scandium tellurate [P4_2/mnm, tetragonal], ion: Cu, by: interstitial, directions: 1
functional: HSE06 (on a learned potential's structures, which DFT didn't relax again where its forces were small, with any size correction from that potential's own relaxations, and in HSE06's lattice)
HSE06 migration barrier of interstitial Cu along the lowest-energy path: 1.01 eV